When RbO3 (space group P2_1/c) is calculated with r2SCAN+U, the bulk modulus is 19 GPa.
When Ba2CdPBi (space group Cmc2_1) is calculated with r²SCAN (remark: doubtful: this method may have relaxed the cell to another structure than the given one), the volume is 36 Å³/atom.
When KZnB3H12 (space group R3) is calculated with r²SCAN, the gap slope with pressure is -250 meV/GPa, the calculated gap slope with log volume is 1.95 eV, the calculated least direct gap slope with log volume is 1.57 eV and the hydrostatic bulk modulus is 7.8 GPa.
When Rh2Fe (space group Cm) is calculated with r²SCAN, the net moment is 0.0 μB/atom.
We ran r²SCAN on Sc4Ir2CuZn (space group R-3m) and found that its nearest neighbours (Sc–Cu) is 2.77 Å, its nearest neighbours (Sc–Ir) is 2.79 Å and its nearest neighbours (Sc–Zn) is 2.82 Å.
When the Fe4Mn(0001) surface (space group R-3m) (film thickness 12.1 Å) is calculated with HSE06, the net moment is 2.9 μB/atom.
When C12H6F2N2O2 (space group P-1) is calculated with r2SCAN+rVV10, the distance to the next valence band is 0.44 eV.
We ran r2SCAN+rVV10 on PaTlCs2S4 (space group P2/m) and found that its elastic constant (C44) is 21.4 GPa, its elastic constant (C55) is 12.7 GPa, its elastic constant (C66) is 18.9 GPa, its elastic constant (C15) is 0.3 GPa, its elastic constant (C25) is 7.5 GPa and its elastic constant (C35) is -1.7 GPa.
When AgPt2Sc (space group I4/mmm) is calculated with GGA-PBEsol, the elastic constant C13 is 154.2 GPa, the elastic constant C33 is 254.2 GPa, the elastic constant C44 is 98.22 GPa, the Drude plasma energy (mean over directions) is 4.912 eV, the Drude plasma energy (in the basal plane) is 4.702 eV and the Drude plasma energy (along c) is 5.306 eV.
When electrons in Ruddlesden-Popper Ba2PbO4 (space group I4/mmm) is calculated with r2SCAN + spin-orbit coupling, the Seebeck coefficient at 600 K (doping 1e+18 per cm³) is -489 μV/K, the Seebeck coefficient at 600 K (doping 1e+19 per cm³) is -294 μV/K and the Seebeck coefficient at 600 K (doping 1e+20 per cm³) is -124 μV/K.
When Sn4In4Mg3 (space group C2/m) is calculated with r²SCAN, the interband ε2 (3 eV) is 8.3 and the interband ε2 (5 eV) is 2.4.
We ran r²SCAN on PbBAsO5 (space group P31) (at 300 K) and found that its frequency below which heat is carried in 100 nm grains (90%) is 641 cm-1.
When CuRaP2O7 (space group P-1) is calculated with r²SCAN, the energy above hull is 0.0 meV/atom, the cohesive energy is 5.33 eV/atom, the density is 5.16 g/cm³ and the formation energy with spin-orbit coupling is -2.418 eV/atom.
When C14H9ClN2 (space group P2_1) is calculated with r2SCAN+rVV10, the shear modulus is 6.2 GPa, the Young's modulus is 16.1 GPa, the Poisson ratio is 0.30, the density is 1.53 g/cm³, the hydrostatic bulk modulus is 13.6 GPa and the universal anisotropy index is 4.5.
When a slab model of the (110) surface of NiRh2Cs2S4 (about 8 Å thick, orientation given in the ordered crystal's axes, with tellurium in place of the outermost sulfur) is calculated with BEEF-vdW, the density of states within about 0.2 eV of the Fermi level is 0.770 states/eV per atom, the spin polarisation near the Fermi level is 6.88 % and the largest spin moment on one atom is 0.509 μB.
When Al2Au2Cu3 (space group C2/m) is calculated with r²SCAN, the mean Bader basin volume (Cu) is 12.5 Å³, the mean Bader basin volume (Au) is 23.4 Å³ and the mean Bader basin volume (Al) is 7.2 Å³.
We ran r²SCAN on the Ga2CuLi6(21-31) surface (space group R-3m) and found that its surface energy is 0.7 J/m2.
When Cd2Er (space group P6/mmm) is calculated with r²SCAN, the energy of formation is -0.4 eV/atom.
When Mo2Sb3 (space group C2/m) is calculated with GGA-PBEsol, the volume is 21 Å³/atom.
When Bi6Rh7La4 (space group Im-3m) is calculated with r²SCAN, the absorption of a small sphere in water (400 to 700 nm) is 16 μm²/μm³ and the absorption of a small sphere in water (700 to 1350 nm) is 6.1 μm²/μm³.
We ran r2SCAN+U on BiCo(PO4)2 (space group P-3m1) and found that its distance to the next valence band of its spin is 0.00 eV.
We ran r2SCAN+rVV10 on C10H6Cu2N4 (space group C2/c) and found that its bulk modulus is 16 GPa.
We ran r²SCAN on AgAu5Si (space group P4/mmm) and found that its mean interband ε2 from 800 to 2500 nm is 30.
When AlNi2 (space group Cmc2_1) (at 5 GPa) is calculated with LDA, the volume is 11 Å³/atom.
When FeNiSe4 (space group C2/m) is calculated with r2SCAN+rVV10, the calculated layer band gap is 0.00 eV.
We ran r²SCAN on Pd4EuNa (space group F-43m) and found that its states at the Fermi level per eV per atom of its element (Eu 5d) is 0.13, its states at the Fermi level per eV per atom of its element (Eu 4f) is 4.54 and its states at the Fermi level per eV per atom of its element (Pd 4d) is 0.39.
When HgCdTe2 (space group Pmn21) is calculated with r2SCAN + spin-orbit coupling (remark: The undoped crystal's own electrons and holes change the coefficient by 10 μV/K or more up to 10¹⁸ per cm³ at 300 K, up to 10¹⁹ at 600 K and up to 10²⁰ at 900 K, and the second set's often at heavier doping and lower temperature too. Those values, of which some even have their sign reversed, hang on the gap, and on giving electrons and holes the same relaxation time. r2SCAN usually makes a gap too narrow. HSE06 gives these bands a gap of 0.45 eV), the undoped Seebeck coefficient (300 K) is -178 μV/K, the undoped Seebeck coefficient (600 K) is -118 μV/K and the undoped Seebeck coefficient (900 K) is -99 μV/K.
When PbAsF7 (space group P-1) is calculated with r2SCAN+rVV10, the mean Bader basin volume (Pb) is 20.7 Å³, the mean Bader basin volume (As) is 5.0 Å³ and the mean Bader basin volume (F) is 12.6 Å³.
When Ba5Mo2N7 (space group P-1) is calculated with r²SCAN, the shear modulus is 27 GPa and the Young's modulus is 71 GPa.
When Zn8AgAu (space group P2/m) is calculated with GGA-PBEsol, the volume is 15 Å³/atom.
We ran r²SCAN on Heusler InAg2Tm and found that its states at the Fermi level per eV per atom of its element (Tm 5d) is 0.71, its states at the Fermi level per eV per atom of its element (Ag 4d) is 0.046, its states at the Fermi level per eV per atom of its element (In 5s) is 0.021 and its states at the Fermi level per eV per atom of its element (In 5p) is 0.31.
When ordered Sc3.5In1.5N (space group Cmmm) is calculated with r²SCAN, the bulk modulus is 97 GPa.